Simulation summary

1. Cu2MnSiSe2Te2 (No. 42): hybrid DFT (HSE06) conventional cell volume 793.3 Å³, number of atoms in the cell 32, volume per atom 24.79 Å³
2. SnGe (No. 44): PET-OMAD-S (machine-learned potential) conventional cell volume 341.6 Å³, number of atoms in the cell 12, volume per atom 28.46 Å³